DFT results

Compound  Space group  Case  Method  Result
YZnSn  P6<sub>3</sub>/mmc  (0001) surface, terminated by Y over Zn and, on the other side, terminated by Zn over Sn  r2SCAN meta-GGA  surface energy γ̄ (mean of top and bottom surfaces) 1.40 J m⁻²; azimuthally averaged mean surface stress (tensile > 0) -0.4 N/m
Ba<sub>4</sub>SrGa<sub>5</sub>Sn  P-6m2  (0001) surface, terminated by half a layer of Ba over BaGa and, on the other side, terminated by half a layer of Ba over SrSn  r2SCAN meta-GGA  surface energy γ̄ (mean of top and bottom surfaces) 0.55 J m⁻²; azimuthally averaged mean surface stress (tensile > 0) 0.6 N/m
Sr2YbTaO6  P21/c  (001) surface, ending in O over 2 Sr and, on the other side, ending in 2 O over YbTa  r2SCAN meta-GGA  surface energy γ̄ (mean of top and bottom surfaces) 1.22 J m⁻²; occupied surface-state energy relative to the VBM 0.21 eV; azimuthally averaged mean surface stress (tensile > 0) 1.0 N/m
W<sub>2</sub>MnB<sub>2</sub>  P4/mbm  (110) surface, terminated by W over 2 Mn and, on the other side, terminated by B over W<sub>2</sub>B<sub>2</sub>  r2SCAN meta-GGA  surface energy γ̄ (mean of top and bottom surfaces) 3.57 J m⁻²; azimuthally averaged mean surface stress (tensile > 0) 4.0 N/m